PBE run on Al₃N₃PY (space group Cm) finished: unit cell volume (Z = 2) = 229.3 Å³, volume per atom = 14.33 Å³
r2SCAN+rVV10 run on Cu3Te2Se (space group Pmmn) finished: unit-cell volume (12 atoms) = 255.2 Å³
rVV10 run on double perovskite tricalcium tungstate finished: unit cell volume = 262.6 Å³, number of atoms in the cell = 20
r²SCAN run on AuSbSn (space group Pbca) finished: cell volume = 606.7 Å³, number of atoms in the cell = 24
r2SCAN+rVV10 run on HRhTa₃ (space group P4₂/mmc) finished: unit cell volume = 140.3 Å³, number of atoms in the cell = 10, volume per atom = 14.03 Å³
PBE run on K₂NiO₂ (space group Immm) finished: volume of the unit cell = 153.2 Å³, number of atoms in the cell = 10
r²SCAN run on B₅NPSb₃ (space group Cm) finished: conventional cell volume (Z = 2) = 283.4 Å³
r²SCAN run on AlPdSr (space group P4/nmm) finished: conventional cell volume (6 atoms) = 146.2 Å³